DFT results

Formula; Symmetry; Method; Result
PdRaO₃; P6₃/mmc; r2SCAN shifted to the HSE06 gap; "long-wavelength refractive index 2.31; ε∞ 5.36; optical constant n at 589 nm 2.43; birefringence in the long-wavelength limit 0.268; optical birefringence at 589 nm 0.303; Vd 15"
C₉H₁₄O₂; P2₁; r2SCAN+rVV10 shifted to the HSE06 gap; "long-wavelength refractive index 1.60; ε∞ 2.57; optical constant n at 589 nm 1.62; birefringence in the long-wavelength limit 0.065; optical birefringence at 589 nm 0.070; Vd 64"
NbNaS₆; Cc; r2SCAN shifted to the HSE06 gap; "long-wavelength refractive index 2.58; ε∞ 6.65; optical constant n at 589 nm 2.81; birefringence in the long-wavelength limit 0.162; optical birefringence at 589 nm 0.181; E_onset (direct absorption, α = 1/μm) 2.59 eV"
C₁₀H₂₆O₆P₂Sn; P1̄; r2SCAN+rVV10 shifted to the HSE06 gap; "long-wavelength refractive index 1.59; ε∞ 2.54; optical constant n at 589 nm 1.61; birefringence in the long-wavelength limit 0.045; optical birefringence at 589 nm 0.049; Vd 56"
LaBiOTe2; P4/nmm; r2SCAN+rVV10 shifted to the HSE06 gap; "long-wavelength refractive index 4.58; ε∞ 21.0; birefringence in the long-wavelength limit 1.783; optical birefringence at 589 nm 1.412; E_onset (direct absorption, α = 1/μm) 0.93 eV"
AlZnF₅; Immm; r2SCAN shifted to the HSE06 gap; "long-wavelength refractive index 1.42; ε∞ 2.01; optical constant n at 589 nm 1.42; birefringence in the long-wavelength limit 0.019; optical birefringence at 589 nm 0.020; Vd 110"
NbPbCsS₄; P2₁/m; r2SCAN+rVV10 shifted to the HSE06 gap; "long-wavelength refractive index 2.38; ε∞ 5.69; optical constant n at 589 nm 2.57; birefringence in the long-wavelength limit 0.154; optical birefringence at 589 nm 0.223; Vd 9.3"
Y₃TmTl₄S₈; R3̄m; r2SCAN+rVV10 shifted to the HSE06 gap; "long-wavelength refractive index 2.57; ε∞ 6.59; optical constant n at 589 nm 2.74; birefringence in the long-wavelength limit 0.089; optical birefringence at 589 nm 0.111; E_onset (direct absorption, α = 1/μm) 3.33 eV"
LiZrPdTl; F-43m; r2SCAN shifted to the HSE06 gap; "long-wavelength refractive index 4.53; ε∞ 20.5; optical constant n at 589 nm 4.55; E_onset (direct absorption, α = 1/μm) 1.46 eV; theoretical absorption onset relative to the band gap 0.73 eV; E_onset (direct absorption, α = 10/μm) 1.54 eV"
NbBiO₄; C2/c; r2SCAN shifted to the HSE06 gap; "long-wavelength refractive index 2.41; ε∞ 5.80; optical constant n at 589 nm 2.51; birefringence in the long-wavelength limit 0.153; optical birefringence at 589 nm 0.195; Vd 18"
Ag₂PO₃F; C2/c; r2SCAN shifted to the HSE06 gap; "long-wavelength refractive index 1.79; ε∞ 3.20; optical constant n at 589 nm 1.82; birefringence in the long-wavelength limit 0.028; optical birefringence at 589 nm 0.031; E_onset (direct absorption, α = 1/μm) 3.48 eV"
Fr₂SeBr₄; I4/mmm; r2SCAN+rVV10 shifted to the HSE06 gap; "long-wavelength refractive index 1.93; ε∞ 3.72; optical constant n at 589 nm 2.02; birefringence in the long-wavelength limit 0.408; optical birefringence at 589 nm 0.510; Vd 12"